{"formula": "Li2PdF6", "sg": "#136", "xc": "r2SCAN meta-GGA", "vibrational entropy S_vib at T = 50 K [J/(mol K)]": 11.7, "vibrational entropy S_vib at T = 100 K [J/(mol K)]": 44.1, "vibrational entropy S_vib at T = 200 K [J/(mol K)]": 120.6, "vibrational entropy S_vib at T = 298 K [J/(mol K)]": 185.4, "vibrational entropy S_vib at T = 600 K [J/(mol K)]": 324.0, "vibrational entropy S_vib at T = 1000 K [J/(mol K)]": 434.7}
{"formula": "SnVO4", "sg": "#109", "xc": "r2SCAN+U", "vibrational entropy S_vib at T = 100 K [J/(mol K)]": 21.0, "vibrational entropy S_vib at T = 200 K [J/(mol K)]": 63.0, "vibrational entropy S_vib at T = 298 K [J/(mol K)]": 102.0, "vibrational entropy S_vib at T = 600 K [J/(mol K)]": 190.2, "vibrational entropy S_vib at T = 1000 K [J/(mol K)]": 262.2}
{"formula": "RbZn(SO4)Cl", "sg": "#14", "xc": "r2SCAN meta-GGA", "vibrational entropy S_vib at T = 50 K [J/(mol K)]": 36.8, "vibrational entropy S_vib at T = 100 K [J/(mol K)]": 88.8, "vibrational entropy S_vib at T = 200 K [J/(mol K)]": 163.2, "vibrational entropy S_vib at T = 298 K [J/(mol K)]": 217.6, "vibrational entropy S_vib at T = 600 K [J/(mol K)]": 332.0, "vibrational entropy S_vib at T = 1000 K [J/(mol K)]": 426.4}
{"formula": "Sr2Co(SeO3)3", "sg": "#2", "xc": "r2SCAN+U", "vibrational entropy S_vib at T = 50 K [J/(mol K)]": 36, "vibrational entropy S_vib at T = 100 K [J/(mol K)]": 116, "vibrational entropy S_vib at T = 200 K [J/(mol K)]": 255, "vibrational entropy S_vib at T = 298 K [J/(mol K)]": 363, "vibrational entropy S_vib at T = 600 K [J/(mol K)]": 590, "vibrational entropy S_vib at T = 1000 K [J/(mol K)]": 771}
{"formula": "Ba2Y2O5", "sg": "#12", "xc": "r2SCAN meta-GGA", "vibrational entropy S_vib at T = 50 K [J/(mol K)]": 19.8, "vibrational entropy S_vib at T = 100 K [J/(mol K)]": 67.5, "vibrational entropy S_vib at T = 200 K [J/(mol K)]": 161.1, "vibrational entropy S_vib at T = 298 K [J/(mol K)]": 234.0, "vibrational entropy S_vib at T = 600 K [J/(mol K)]": 378.9, "vibrational entropy S_vib at T = 1000 K [J/(mol K)]": 490.5}
{"formula": "ZrCl4", "sg": "P2/c", "xc": "r2SCAN+rVV10", "vibrational entropy S_vib at T = 50 K [J/(mol K)]": 28.5, "vibrational entropy S_vib at T = 100 K [J/(mol K)]": 71.0, "vibrational entropy S_vib at T = 200 K [J/(mol K)]": 135.0, "vibrational entropy S_vib at T = 298 K [J/(mol K)]": 179.5, "vibrational entropy S_vib at T = 600 K [J/(mol K)]": 262.5, "vibrational entropy S_vib at T = 1000 K [J/(mol K)]": 325.5, "expt.": "standard entropy 186 J/(mol K) (monoclinic)"}
{"formula": "beta-lanthanum pentaborate (LaB5O9)", "xc": "r2SCAN meta-GGA", "vibrational entropy S_vib at T = 50 K [J/(mol K)]": 9, "vibrational entropy S_vib at T = 100 K [J/(mol K)]": 40, "vibrational entropy S_vib at T = 200 K [J/(mol K)]": 110, "vibrational entropy S_vib at T = 298 K [J/(mol K)]": 177, "vibrational entropy S_vib at T = 600 K [J/(mol K)]": 350, "vibrational entropy S_vib at T = 1000 K [J/(mol K)]": 514}
{"formula": "Y2Se3 (yttrium sesquiselenide)", "sg": "#70", "xc": "r2SCAN+rVV10", "vibrational entropy S_vib at T = 50 K [J/(mol K)]": 21.0, "vibrational entropy S_vib at T = 100 K [J/(mol K)]": 67.5, "vibrational entropy S_vib at T = 200 K [J/(mol K)]": 139.0, "vibrational entropy S_vib at T = 298 K [J/(mol K)]": 185.5, "vibrational entropy S_vib at T = 600 K [J/(mol K)]": 270.5, "vibrational entropy S_vib at T = 1000 K [J/(mol K)]": 334.0}
{"formula": "ScSnMoO6", "sg": "#102", "xc": "r2SCAN+U", "vibrational entropy S_vib at T = 50 K [J/(mol K)]": 6.3, "vibrational entropy S_vib at T = 100 K [J/(mol K)]": 30.6, "vibrational entropy S_vib at T = 200 K [J/(mol K)]": 95.4, "vibrational entropy S_vib at T = 298 K [J/(mol K)]": 154.8, "vibrational entropy S_vib at T = 600 K [J/(mol K)]": 288.0, "vibrational entropy S_vib at T = 1000 K [J/(mol K)]": 396.9}
{"formula": "Bi2GeO5", "sg": "Cm", "xc": "r2SCAN meta-GGA", "vibrational entropy S_vib at T = 50 K [J/(mol K)]": 32.8, "vibrational entropy S_vib at T = 100 K [J/(mol K)]": 74.4, "vibrational entropy S_vib at T = 200 K [J/(mol K)]": 146.4, "vibrational entropy S_vib at T = 298 K [J/(mol K)]": 204.0, "vibrational entropy S_vib at T = 600 K [J/(mol K)]": 325.6, "vibrational entropy S_vib at T = 1000 K [J/(mol K)]": 423.2}
{"formula": "MgSi(BO3)2", "sg": "#148", "xc": "r2SCAN meta-GGA", "vibrational entropy S_vib at T = 50 K [J/(mol K)]": 1, "vibrational entropy S_vib at T = 100 K [J/(mol K)]": 10, "vibrational entropy S_vib at T = 200 K [J/(mol K)]": 50, "vibrational entropy S_vib at T = 298 K [J/(mol K)]": 96, "vibrational entropy S_vib at T = 600 K [J/(mol K)]": 217, "vibrational entropy S_vib at T = 1000 K [J/(mol K)]": 329}
{"formula": "InMo3Te3", "sg": "#176", "xc": "r2SCAN+rVV10", "vibrational entropy S_vib at T = 50 K [J/(mol K)]": 51.1, "vibrational entropy S_vib at T = 100 K [J/(mol K)]": 118.3, "vibrational entropy S_vib at T = 200 K [J/(mol K)]": 217.0, "vibrational entropy S_vib at T = 298 K [J/(mol K)]": 282.1, "vibrational entropy S_vib at T = 600 K [J/(mol K)]": 400.4, "vibrational entropy S_vib at T = 1000 K [J/(mol K)]": 489.3}
{"formula": "BaHgO2", "sg": "#166", "xc": "r2SCAN meta-GGA", "vibrational entropy S_vib at T = 50 K [J/(mol K)]": 26.8, "vibrational entropy S_vib at T = 100 K [J/(mol K)]": 59.6, "vibrational entropy S_vib at T = 200 K [J/(mol K)]": 107.2, "vibrational entropy S_vib at T = 298 K [J/(mol K)]": 140.4, "vibrational entropy S_vib at T = 600 K [J/(mol K)]": 204.8, "vibrational entropy S_vib at T = 1000 K [J/(mol K)]": 254.4}
{"formula": "Ba2LaPaO6", "sg": "#14", "xc": "r2SCAN meta-GGA", "vibrational entropy S_vib at T = 50 K [J/(mol K)]": 33, "vibrational entropy S_vib at T = 100 K [J/(mol K)]": 99, "vibrational entropy S_vib at T = 200 K [J/(mol K)]": 211, "vibrational entropy S_vib at T = 298 K [J/(mol K)]": 293, "vibrational entropy S_vib at T = 600 K [J/(mol K)]": 455, "vibrational entropy S_vib at T = 1000 K [J/(mol K)]": 579}
{"formula": "Ba2BiCmO6", "sg": "#14", "xc": "r2SCAN meta-GGA", "vibrational entropy S_vib at T = 50 K [k_B per atom]": 0.42, "vibrational entropy S_vib at T = 100 K [k_B per atom]": 1.21, "vibrational entropy S_vib at T = 200 K [k_B per atom]": 2.54, "vibrational entropy S_vib at T = 298 K [k_B per atom]": 3.51, "vibrational entropy S_vib at T = 600 K [k_B per atom]": 5.45, "vibrational entropy S_vib at T = 1000 K [k_B per atom]": 6.94}
{"formula": "ordered Cd0.5Zn0.5S", "sg": "#26", "xc": "r2SCAN meta-GGA", "vibrational entropy S_vib at T = 50 K [J/(mol K)]": 9.2, "vibrational entropy S_vib at T = 100 K [J/(mol K)]": 23.8, "vibrational entropy S_vib at T = 200 K [J/(mol K)]": 48.2, "vibrational entropy S_vib at T = 298 K [J/(mol K)]": 65.6, "vibrational entropy S_vib at T = 600 K [J/(mol K)]": 99.0, "vibrational entropy S_vib at T = 1000 K [J/(mol K)]": 124.0}
{"formula": "double perovskite Ca2CrTaO6", "xc": "r2SCAN+U", "vibrational entropy S_vib at T = 50 K [J/(mol K)]": 8, "vibrational entropy S_vib at T = 100 K [J/(mol K)]": 38, "vibrational entropy S_vib at T = 200 K [J/(mol K)]": 116, "vibrational entropy S_vib at T = 298 K [J/(mol K)]": 185, "vibrational entropy S_vib at T = 600 K [J/(mol K)]": 335, "vibrational entropy S_vib at T = 1000 K [J/(mol K)]": 457}
{"formula": "Ba(N3)Cl", "sg": "#11", "xc": "r2SCAN meta-GGA", "vibrational entropy S_vib at T = 50 K [J/(mol K)]": 15.5, "vibrational entropy S_vib at T = 100 K [J/(mol K)]": 49.0, "vibrational entropy S_vib at T = 200 K [J/(mol K)]": 102.0, "vibrational entropy S_vib at T = 298 K [J/(mol K)]": 138.5, "vibrational entropy S_vib at T = 600 K [J/(mol K)]": 210.5, "vibrational entropy S_vib at T = 1000 K [J/(mol K)]": 268.0}
{"formula": "Ba4GeI4", "sg": "C2/m", "xc": "r2SCAN+rVV10", "vibrational entropy S_vib at T = 50 K [J/(mol K)]": 116.1, "vibrational entropy S_vib at T = 100 K [J/(mol K)]": 242.1, "vibrational entropy S_vib at T = 200 K [J/(mol K)]": 388.8, "vibrational entropy S_vib at T = 298 K [J/(mol K)]": 476.1, "vibrational entropy S_vib at T = 600 K [J/(mol K)]": 632.7, "vibrational entropy S_vib at T = 1000 K [J/(mol K)]": 747.0}
{"formula": "BaCdAs2O7", "sg": "#2", "xc": "r2SCAN meta-GGA", "vibrational entropy S_vib at T = 50 K [J/(mol K)]": 29, "vibrational entropy S_vib at T = 100 K [J/(mol K)]": 82, "vibrational entropy S_vib at T = 200 K [J/(mol K)]": 179, "vibrational entropy S_vib at T = 298 K [J/(mol K)]": 255, "vibrational entropy S_vib at T = 600 K [J/(mol K)]": 417, "vibrational entropy S_vib at T = 1000 K [J/(mol K)]": 550}
{"formula": "CoNiSi4", "sg": "#166", "xc": "r2SCAN meta-GGA", "vibrational entropy S_vib at T = 50 K [J/(mol K)]": 3.6, "vibrational entropy S_vib at T = 100 K [J/(mol K)]": 19.8, "vibrational entropy S_vib at T = 200 K [J/(mol K)]": 70.8, "vibrational entropy S_vib at T = 298 K [J/(mol K)]": 116.4, "vibrational entropy S_vib at T = 600 K [J/(mol K)]": 211.2, "vibrational entropy S_vib at T = 1000 K [J/(mol K)]": 285.0}
{"formula": "AgI (silver(I) iodide)", "sg": "#186", "xc": "r2SCAN+rVV10", "vibrational entropy S_vib at T = 50 K [J/(mol K)]": 28.6, "vibrational entropy S_vib at T = 100 K [J/(mol K)]": 56.2, "vibrational entropy S_vib at T = 200 K [J/(mol K)]": 88.6, "vibrational entropy S_vib at T = 298 K [J/(mol K)]": 108.2, "vibrational entropy S_vib at T = 600 K [J/(mol K)]": 142.8, "vibrational entropy S_vib at T = 1000 K [J/(mol K)]": 168.2, "expt.": "AgI (II): standard entropy 27.3 cal/(mol K) (298 K)"}
{"formula": "AlSbO4 (aluminum antimonate)", "sg": "#109", "xc": "r2SCAN meta-GGA", "vibrational entropy S_vib at T = 50 K [J/(mol K)]": 1.8, "vibrational entropy S_vib at T = 100 K [J/(mol K)]": 12.6, "vibrational entropy S_vib at T = 200 K [J/(mol K)]": 45.6, "vibrational entropy S_vib at T = 298 K [J/(mol K)]": 80.4, "vibrational entropy S_vib at T = 600 K [J/(mol K)]": 164.4, "vibrational entropy S_vib at T = 1000 K [J/(mol K)]": 235.2}
{"formula": "CaSO4·2H2O", "sg": "#15", "xc": "r2SCAN+rVV10", "vibrational entropy S_vib at T = 50 K [J/(mol K)]": 13, "vibrational entropy S_vib at T = 100 K [J/(mol K)]": 48, "vibrational entropy S_vib at T = 200 K [J/(mol K)]": 120, "vibrational entropy S_vib at T = 298 K [J/(mol K)]": 181, "vibrational entropy S_vib at T = 600 K [J/(mol K)]": 320, "vibrational entropy S_vib at T = 1000 K [J/(mol K)]": 443, "expt.": "standard entropy 194.1 J/(mol K) for CaSO4(H2O)2 (selenite)"}